Computed values

Mg₂AgIn [Pmm2, no. 25]; r2SCAN meta-GGA; (ρλ)_max (worst transport axis) 15.2 ×10⁻¹⁶ Ω m²
Y₂MnC₂ [Pnma, no. 62]; r2SCAN meta-GGA; (ρλ)_max (worst transport axis) 147 ×10⁻¹⁶ Ω m²